DFT results

formula, symmetry, functional, result
TiNbIn, P63/mmc, r2SCAN meta-GGA, hull distance 0.0 meV atom⁻¹; cohesive energy Ec 4.70 eV atom⁻¹; DOS(EF) 0.48 per eV per atom; unrenormalized Sommerfeld coefficient γ0 3.39 mJ/(mol K²); mass per unit volume 7.67 g cm⁻³
Ru3 Zr5, "P4/mmm, tetragonal", r2SCAN meta-GGA, hull distance 22 meV atom⁻¹; cohesive energy Ec 6.44 eV atom⁻¹; DOS(EF) 0.65 per eV per atom; unrenormalized Sommerfeld coefficient γ0 12.24 mJ/(mol K²); mass per unit volume 8.48 g cm⁻³
C3 Mn4 Y2 Zn3, "C2/c, monoclinic", r2SCAN meta-GGA, hull distance 17 meV atom⁻¹; cohesive energy Ec 4.31 eV atom⁻¹; DOS(EF) 0.37 per eV per atom; unrenormalized Sommerfeld coefficient γ0 10.3 mJ/(mol K²); mass per unit volume 6.35 g cm⁻³
As1 Pd1 Rh1, "P4/nmm, tetragonal", r2SCAN meta-GGA, hull distance 0.0 meV atom⁻¹; cohesive energy Ec 4.63 eV atom⁻¹; DOS(EF) 0.14 per eV per atom; unrenormalized Sommerfeld coefficient γ0 0.96 mJ/(mol K²); mass per unit volume 10.12 g cm⁻³
Mg1 Pt2 Sn1 Sr1, "I-4m2, tetragonal", r2SCAN meta-GGA, hull distance 48 meV atom⁻¹; cohesive energy Ec 4.50 eV atom⁻¹; DOS(EF) 0.43 per eV per atom; unrenormalized Sommerfeld coefficient γ0 5.10 mJ/(mol K²); mass per unit volume 9.29 g cm⁻³; formation energy per atom including spin-orbit coupling -0.849 eV atom⁻¹
Ag3 Au2 Mg1, "Cmmm, orthorhombic", r2SCAN meta-GGA, hull distance 35 meV atom⁻¹; cohesive energy Ec 3.07 eV atom⁻¹; DOS(EF) 0.26 per eV per atom; unrenormalized Sommerfeld coefficient γ0 3.72 mJ/(mol K²); mass per unit volume 11.83 g cm⁻³; formation energy per atom including spin-orbit coupling -0.207 eV atom⁻¹
Tc2C, P63/mmc, r2SCAN meta-GGA, hull distance 0.0 meV atom⁻¹; cohesive energy Ec 6.80 eV atom⁻¹; DOS(EF) 0.33 per eV per atom; unrenormalized Sommerfeld coefficient γ0 2.34 mJ/(mol K²); mass per unit volume 10.21 g cm⁻³
Ni2 Pt1 Zr1, "P4/mmm, tetragonal", r2SCAN meta-GGA, hull distance 30 meV atom⁻¹; cohesive energy Ec 5.85 eV atom⁻¹; DOS(EF) 0.31 per eV per atom; unrenormalized Sommerfeld coefficient γ0 2.92 mJ/(mol K²); mass per unit volume 11.92 g cm⁻³; formation energy per atom including spin-orbit coupling -0.674 eV atom⁻¹
Np1 O1 Se1, "P4/nmm, tetragonal", r2SCAN meta-GGA, hull distance 0.0 meV atom⁻¹; cohesive energy Ec 5.99 eV atom⁻¹; DOS(EF) 0.06 per eV per atom; unrenormalized Sommerfeld coefficient γ0 0.42 mJ/(mol K²); mass per unit volume 10.38 g cm⁻³; formation energy per atom including spin-orbit coupling -2.733 eV atom⁻¹
La3Rh2PtSn3, P-62m, r2SCAN meta-GGA, hull distance 37 meV atom⁻¹; cohesive energy Ec 5.23 eV atom⁻¹; DOS(EF) 0.51 per eV per atom; unrenormalized Sommerfeld coefficient γ0 10.80 mJ/(mol K²); mass per unit volume 9.31 g cm⁻³; formation energy per atom including spin-orbit coupling -0.990 eV atom⁻¹
Ag1 Pt9 Ta2, "P4/mmm, tetragonal", r2SCAN meta-GGA, hull distance 0.0 meV atom⁻¹; cohesive energy Ec 6.39 eV atom⁻¹; DOS(EF) 0.41 per eV per atom; unrenormalized Sommerfeld coefficient γ0 11.8 mJ/(mol K²); mass per unit volume 19.68 g cm⁻³; formation energy per atom including spin-orbit coupling -0.543 eV atom⁻¹
Cu1 Ga6 Pd1, "C2/m, monoclinic", r2SCAN meta-GGA, hull distance 57 meV atom⁻¹; cohesive energy Ec 3.28 eV atom⁻¹; DOS(EF) 0.32 per eV per atom; unrenormalized Sommerfeld coefficient γ0 6.08 mJ/(mol K²); mass per unit volume 7.25 g cm⁻³
Ag1 Cs2 F5, "P4/mmm, tetragonal", r2SCAN meta-GGA, hull distance 14 meV atom⁻¹; cohesive energy Ec 3.25 eV atom⁻¹; DOS(EF) 0.60 per eV per atom; unrenormalized Sommerfeld coefficient γ0 11.28 mJ/(mol K²); mass per unit volume 4.34 g cm⁻³
In7 Sr2 Zn1, "P-4m2, tetragonal", r2SCAN meta-GGA, hull distance 26 meV atom⁻¹; cohesive energy Ec 2.57 eV atom⁻¹; DOS(EF) 0.26 per eV per atom; unrenormalized Sommerfeld coefficient γ0 6.1 mJ/(mol K²); mass per unit volume 6.25 g cm⁻³
Ca2 Ga5 Pt3, "Ibam, orthorhombic", r2SCAN meta-GGA, hull distance 0.0 meV atom⁻¹; cohesive energy Ec 4.42 eV atom⁻¹; DOS(EF) 0.31 per eV per atom; unrenormalized Sommerfeld coefficient γ0 7.3 mJ/(mol K²); mass per unit volume 9.07 g cm⁻³; formation energy per atom including spin-orbit coupling -0.860 eV atom⁻¹
Cr4 Ga1 Te8, "F-43m, cubic", r²SCAN+rVV10, hull distance 8 meV atom⁻¹; cohesive energy Ec 3.35 eV atom⁻¹; DOS(EF) 0.37 per eV per atom; unrenormalized Sommerfeld coefficient γ0 11.4 mJ/(mol K²); mass per unit volume 6.11 g cm⁻³; formation energy per atom including spin-orbit coupling -0.419 eV atom⁻¹
Y4BiAs3, P63/mmc, r²SCAN+rVV10, hull distance 23 meV atom⁻¹; cohesive energy Ec 5.27 eV atom⁻¹; DOS(EF) 0.20 per eV per atom; unrenormalized Sommerfeld coefficient γ0 3.76 mJ/(mol K²); mass per unit volume 6.29 g cm⁻³; formation energy per atom including spin-orbit coupling -1.636 eV atom⁻¹
Pd3SbTe, Pmc21, r2SCAN meta-GGA, hull distance 88 meV atom⁻¹; cohesive energy Ec 3.75 eV atom⁻¹; DOS(EF) 0.57 per eV per atom; unrenormalized Sommerfeld coefficient γ0 6.70 mJ/(mol K²); mass per unit volume 8.81 g cm⁻³; formation energy per atom including spin-orbit coupling -0.322 eV atom⁻¹
Cu3 Ir2 Ti4, "P-3m1, trigonal", r2SCAN meta-GGA, hull distance 67 meV atom⁻¹; cohesive energy Ec 5.42 eV atom⁻¹; DOS(EF) 0.40 per eV per atom; unrenormalized Sommerfeld coefficient γ0 8.55 mJ/(mol K²); mass per unit volume 9.80 g cm⁻³; formation energy per atom including spin-orbit coupling -0.456 eV atom⁻¹
Cr2MnGaN, Pmm2, r2SCAN meta-GGA, hull distance 73 meV atom⁻¹; cohesive energy Ec 3.93 eV atom⁻¹; DOS(EF) 0.57 per eV per atom; unrenormalized Sommerfeld coefficient γ0 6.75 mJ/(mol K²); mass per unit volume 6.43 g cm⁻³
Ca2 Mg1 Sr1, "P4/mmm, tetragonal", r2SCAN meta-GGA, hull distance 34 meV atom⁻¹; cohesive energy Ec 1.94 eV atom⁻¹; DOS(EF) 1.09 per eV per atom; unrenormalized Sommerfeld coefficient γ0 10.28 mJ/(mol K²); mass per unit volume 1.97 g cm⁻³
Ge9 La2, "Pmmn, orthorhombic", r2SCAN meta-GGA, hull distance 73 meV atom⁻¹; cohesive energy Ec 4.23 eV atom⁻¹; DOS(EF) 0.30 per eV per atom; unrenormalized Sommerfeld coefficient γ0 7.8 mJ/(mol K²); mass per unit volume 6.28 g cm⁻³
Ge1 Rh3 Sc4, "Pmmm, orthorhombic", r2SCAN meta-GGA, hull distance 83 meV atom⁻¹; cohesive energy Ec 5.50 eV atom⁻¹; DOS(EF) 0.39 per eV per atom; unrenormalized Sommerfeld coefficient γ0 7.36 mJ/(mol K²); mass per unit volume 6.82 g cm⁻³
Lu3 Pd1 Ru2, "P4/mmm, tetragonal", r2SCAN meta-GGA, hull distance 0.0 meV atom⁻¹; cohesive energy Ec 5.64 eV atom⁻¹; DOS(EF) 0.35 per eV per atom; unrenormalized Sommerfeld coefficient γ0 4.98 mJ/(mol K²); mass per unit volume 12.35 g cm⁻³